DFT-r2SCAN gives Mn4Ga4Al3In (Imm2) (remark: another spin order may be lower) a total spin moment of 8.61 μB/formula unit.
DFT-r2SCAN predicts that orthorhombic YCuGa₂ (Cmmm) has a total spin moment of 0.00 μB/formula unit.
DFT (LDA) predicts that orthorhombic RhCuF₈ (Imm2) (remark: another spin order may be lower) has a total spin moment of 1.91 μB/formula unit.
vdW-DF predicts that rhombohedral FePtNi₂ (R3̄m) (remark: another spin order may be lower) has a total spin moment of 4.39 μB/formula unit.
r2SCAN+U predicts that 2H-BaCoO₃ (P6₃/mmc) (remark: the magnetic order is undecided) has a total spin moment of 1.0 μB/formula unit.
DFT-PBEsol predicts that rhombohedral HoTaC₂ (R3̄m) (remark: 4f moments left out) has a total spin moment of 0.00 μB/formula unit.
DFT-r2SCAN gives tetragonal Ca₅Sn₂Sb (I4/mcm) a total spin moment of 0.00 μB/formula unit.
DFT-r2SCAN gives monoclinic LiRh₂O₄ (P2/m) a total spin moment of 0.00 μB/formula unit.